Calculated properties

Calculations on Al2CoCrRh2Ti2 in P-4m2 with r²SCAN yield a computed band gap of 0.00 eV.

Calculations on ZrW2 on GaN(10-10) with r²SCAN yield an interface energy of 0.48 J/m².

With r²SCAN, we obtain for Al3Ga2Sb5 in I-4m2 a computed band gap of 0.98 eV.

Calculations on CuHfMgZr in P4mm with r²SCAN yield a plasma frequency of 3.51 eV, a rms Fermi velocity of 5.08 ×10⁵ m/s, a resistivity times mean free path of 21.8 ×10⁻¹⁶ Ω m², a lowest plasma frequency of 2.88 eV, a highest plasma frequency of 3.78 eV and a resistivity times mean free path along best axis of 19.0 ×10⁻¹⁶ Ω m².

With r²SCAN, we obtain for an a-SiO2/mostly crystalline HfO2 interface with a 75/25 Mg/Sc mixed-oxide layer (remark: a learned potential made the glass) a threshold shift of -0.385 V, an added thickness of 1.621 Å and an energy per cation from its crystalline oxide of 0.106 eV.

Calculations on AlBN2 in Pmc21 with optPBE-vdW yield a volume of 8.2 Å³/atom.

In the lab, GaAs (zincblende, F-43m) shows a defect level above the valence band of 0.028 eV (for Mg, acceptor) and a defect level above the valence band of 0.028 eV (for Mg, acceptor, Ga site). With DD-RSH-CAM, we obtain for Mg on Ga's site in wurtzite GaAs in P63mc a transition level above valence band (0/-1) of 0.04 eV and a transition level below conduction band (0/-1) of 1.49 eV.

Calculations on TaTe8V2W in Imm2 (lattice fixed to that of TaNb2WTe8) with rVV10 yield a net magnetic moment of 0.16 μB/atom.